Calculated properties

VO (Pmmn), temperature: 300, mass of: O, mass: 40.0 by Boltzmann equation in the hybrid HSE06, with O's mass set to 40 (remark: without scattering by spins) → κL along b at 300 K (BTE, HSE06, one element's mass modified) 65.29 W m-1 K-1, lattice thermal conductivity along the c axis at 300 K (BTE, HSE06) with the atomic mass of one element altered 56.87 W m-1 K-1